Computed values

With HSE06+SOC, we obtain for holes in Zn2P2S6 (C2/m) a Seebeck coefficient at 900 K (doping 1e+18 per cm³) of 707 μV/K, a Seebeck coefficient at 900 K (doping 1e+19 per cm³) of 509 μV/K, a Seebeck coefficient at 900 K (doping 1e+20 per cm³) of 312 μV/K and a Seebeck coefficient at 900 K (doping 1e+21 per cm³) of 131 μV/K.
Calculations on CsK2I3 (Immm, orthorhombic) with r2SCAN+SOC yield a valence spin splitting of 0.00 meV, a valence spin splitting coefficient α of 0.00 eV Å, a conduction spin splitting of 0.00 meV and a conduction spin splitting coefficient α of 0.00 eV Å.
Calculations on Mn2Zn (I4/mmm) with r2SCAN yield a formation energy of -0.09 eV/atom.
Calculations on CrNp2Cl8 (C2/m, monoclinic) with r2SCAN+U+rVV10 yield a site moments (Cr) of -3.45 μB and a site moments (Np) of 3.66 μB.
Calculations on LiYBe2H8 (P-3m1, trigonal) with r2SCAN yield a field gradient Vzz (Be) of 0.28 ×10²¹ V/m², a field gradient's asymmetry (Be) of 0.00, a quadrupole coupling size (Be) of 0.358 MHz and a highest NQR line (Be) of 0.179 MHz.
Calculations on Ba2PF (P21/c, monoclinic) with r2SCAN yield a computed band gap of 1.67 eV.
With r2SCAN, we obtain for Ba2MgF6 (P-3m1, trigonal) (evaluated at temperature T = 300 K) a lattice thermal conductivity of 2.2 W/(m K), an isotopically pure lattice thermal conductivity of 2.2 W/(m K), a lattice thermal conductivity in 100 nm grains of 1.9 W/(m K), a lattice thermal diffusivity of 0.85 mm²/s, an isochoric heat capacity of 2.57 MJ/(m³ K) and a heat capacity weighted anharmonic linewidth percent of frequency of 4.4.
Calculations on CoIr5 (C2/m, monoclinic) with r2SCAN yield an elastic constant (C46) of 21.2 GPa.
Calculations on YFe5P3 (Pnma, orthorhombic) (double counting: fixed, bands: r2scan, kelvin: 600) with r2SCAN+DMFT at 600 K with a fixed double counting, paramagnetic yield a paramagnet's gap by DMFT of 0.0 eV, a paramagnet's largest lasting local moment along one axis by DMFT of 1.01 μB and a largest instantaneous local moment along one axis by DMFT of 2.03 μB.
With r2SCAN+rVV10, we obtain for TaC(100) [Fm-3m]/YScO3(001) [Pnma] (remark: this method failed a lab check: work of separation) a work of separation of 2.12 J/m².
With HISS, we obtain for VSn (I4/mmm, tetragonal) a density of states within about 0.2 eV of the Fermi level of 0.474 states/eV per atom and a mean Fermi velocity of 4.548 10⁵ m/s.
With r2SCAN, we obtain for La8YMg2 (C2/m) an elastic constant (C11) of 52.3 GPa, an elastic constant (C12) of 20.9 GPa, an elastic constant (C13) of 7.8 GPa, an elastic constant (C22) of 47.5 GPa, an elastic constant (C23) of 11.9 GPa and an elastic constant (C33) of 59.4 GPa.